Calculated properties

With HSE06 + SOC, we obtain for free holes in rhombohedral RhLaCa3O6 (space group R-3c) a S at carrier concentration 1e+18 cm⁻³ and T = 600 K of 772 μV/K, a S at carrier concentration 1e+19 cm⁻³ and T = 600 K of 573 μV/K, a S at carrier concentration 1e+20 cm⁻³ and T = 600 K of 375 μV/K and a S at carrier concentration 1e+21 cm⁻³ and T = 600 K of 177 μV/K. With DFT (PBEsol), we obtain for CaPdIn4 (space group Cmcm) a density of electronic states g(E) within roughly 0.4 eV on either side of the Fermi level of 0.362 states/eV per atom. Calculations on monoclinic MoPtO5 (space group P2_1) with r²SCAN+rVV10 yield a volume per atom of 11.2 Å³/atom. With DFT (r2SCAN), we obtain for orthorhombic TiCdO3 (space group Cmc2_1) a frequency of the lowest Γ-point optical mode (negative values denote imaginary frequencies) of -102.1 cm⁻¹, an average ε_∞ of 5.969 and a n_∞ (orientational average) of 2.443. With DFT (r2SCAN), we obtain for RhZn2In (space group I4/mmm) a mean atoms-in-molecules (AIM) charge on Rh of -0.78 e, a mean atoms-in-molecules (AIM) charge on Zn of 0.14 e and a mean atoms-in-molecules (AIM) charge on In of 0.50 e. Calculations on matlockite-type BaFI (space group P4/nmm) with hybrid DFT (HSE06) yield a calculated minimum vertical band gap of 4.910 eV. With DFT (r2SCAN), we obtain for orthorhombic RhNiSi (space group Pnma) a lightness in the CIE L*a*b* color space of 76, a colour parameter a* of 1, a b* (CIELAB color) of 7 and a C* value in CIELAB color space of 7. Calculations on triclinic RuCuF6 (space group P-1) with DFT (r2SCAN) yield a phonon contribution to the Helmholtz free energy (T = 50 K) of 55 meV atom⁻¹, a phonon contribution to the Helmholtz free energy (T = 100 K) of 53 meV atom⁻¹, a phonon contribution to the Helmholtz free energy (T = 200 K) of 41 meV atom⁻¹, a phonon contribution to the Helmholtz free energy (T = 298 K) of 21 meV atom⁻¹, a phonon contribution to the Helmholtz free energy (T = 600 K) of -79 meV atom⁻¹ and a phonon contribution to the Helmholtz free energy (T = 1000 K) of -268 meV atom⁻¹. With DFT (r2SCAN), we obtain for monoclinic Ir3La6Te (space group P2_1/m) a La 5d projected DOS at the Fermi level (states/eV per La atom) of 0.72, a La 4f projected DOS at the Fermi level (states/eV per La atom) of 0.068, an Ir 5d projected DOS at the Fermi level (states/eV per Ir atom) of 0.099, a Te 5s projected DOS at the Fermi level (states/eV per Te atom) of 0.015 and a Te 5p projected DOS at the Fermi level (states/eV per Te atom) of 0.078. Calculations on a zinc-on-cadmium substitution (ZnCd) in rhombohedral Hg2CdMgTe4 (space group R3m) (site fraction 1/4) with DFT-LDA yield a calculated E_gap (HOMO-LUMO) of 0.000 eV and a calculated widest band gap in the vicinity of the Fermi level of 0.247 eV. With DFT (PBEsol), we obtain for GdBi2O4Cl (space group P4/mmm) (-1% biaxial strain in the (001) plane) a lattice strain Δd/d_0 of the (001) planes of 0.737 %. Calculations on MnSnO3 (space group C2/c) with r²SCAN+U yield a net spin moment of 0.00 μ_B/atom. With DFT (PBEsol), we obtain for monoclinic GaIn3Ca2Te8 (space group Pm) a volume per atom of 32.2 Å³/atom. With r²SCAN+rVV10, we obtain for K2HgBr2F2 (space group I4/mmm) an energy separation between the two highest valence bands of 0.42 eV. With DFT (r2SCAN), we obtain for tetragonal Pt14NbTi (space group P4/mmm) a 3d orbital population per Ti atom (occupied states) of 2.7, an occupied Ti 3d band center relative to the Fermi level of -3.04 eV, a 4d orbital population per Nb atom (occupied states) of 4.0, an occupied Nb 4d band center relative to the Fermi level of -3.89 eV, a 5d orbital population per Pt atom (occupied states) of 8.9 and an occupied Pt 5d band center relative to the Fermi level of -3.52 eV. With DFT (r2SCAN), we obtain for hexagonal W3Mg2O8 (space group P6_3mc) (temperature: 300) a c-axis κ_lat at 300 K from first-principles Boltzmann transport (r²SCAN) of 11.37 W/m·K.